[SevenNet-l3i5 (machine-learned potential)] Ni12AlAgCu2 in P-1: unit cell volume = 183.3 Å³, number of atoms in the cell = 16
[GGA-PBEsol] monoclinic AgCuCr2O4 in C2/m, no. 12: unit cell volume = 179.4 Å³, number of formula units Z = 2
[SevenNet-l3i5 (machine-learned potential)] rhombohedral MgCdInGa3O8 in R3m, no. 160: unit cell volume (hexagonal axes) = 504.7 Å³, number of formula units Z = 3
[MACE-MPA-0 (machine-learned potential)] trigonal Mg7Pd2Ag in P3m1, no. 156: unit cell volume (10 atoms) = 206.8 Å³
[r²SCAN] orthorhombic Sc3Fe2Si3 in Cmcm, no. 63: unit cell volume = 512.3 Å³, number of formula units Z = 4, volume per atom = 16.01 Å³
[LDA] monoclinic RuNiGe2 in P2_1/m, no. 11: unit cell volume (Z = 2) = 109.7 Å³
[WC] cubic IrPtCuAl in F-43m, no. 216: unit cell volume = 214.8 Å³, number of atoms in the cell = 16
[GGA-PBEsol] CuBi2F8 in C2/m: unit cell volume (22 atoms) = 304.6 Å³, volume per atom = 13.85 Å³
[LAK] KScSTe in R3m: unit cell volume (hexagonal axes, Z = 3) = 337.7 Å³
[TM] SrYNO in P4/mmm: unit cell volume = 63.42 Å³, number of atoms in the cell = 4
[HSE] tetragonal Ba2AgAu4Sb3 in P-4m2, no. 115: unit cell volume = 259.5 Å³, number of formula units Z = 1, volume per atom = 25.95 Å³
[r2SCAN+D4] orthorhombic Li2MgCl2Br2 in Cmmm, no. 65: unit cell volume (Z = 2) = 296.0 Å³, volume per atom = 21.14 Å³